DFT results

PbHgO (P4/nmm) by r2SCAN+rVV10 => avg. Bader vol. (Pb) 23.4 Å3, avg. Bader vol. (Hg) 31.2 Å3, avg. Bader vol. (O) 13.6 Å3
ytterbium (Yb) (Fm3̄m, no. 225) by r2SCAN+rVV10 => a-axis length 5.143 angstrom; vs measured: a = 5.46 Å (fcc, 298 K)
BaTb₂S₄ (Pnma, no. 62) by r2SCAN+rVV10 (remark: 4f levels left out) => distance to the convex hull 0.0 meV per atom, D_calc 5.40 g/cm³; vs measured: density = 5.32 g/cm³ (CaFe2O4 type, X-ray density)
amorphous La2O3, Ba on La's site, mean over sites by r2SCAN (remark: the same calculation in HSE06 failed its lab check; a learned potential made the glass) => (0/-) acceptor level above the valence band 0.27 eV
C₁₃H₁₉NO₆ (P2₁, no. 4) by r2SCAN+rVV10 => enthalpy of formation -0.36 eV/atom
Mn₄N₃ (I4/mmm, no. 139) by r2SCAN => K_0 140 GPa
CeMnH₄ (Cmcm, no. 63) by r2SCAN (remark: the magnetic order is undecided) => max. atomic moment 0.92 Bohr magnetons, magnetization 0.00 T
ScFeNiP2 (I-4m2) by r2SCAN => Re(ε) at 633 nm 2.4, absorptive part ε_2 of the complex permittivity for 633 nm light 16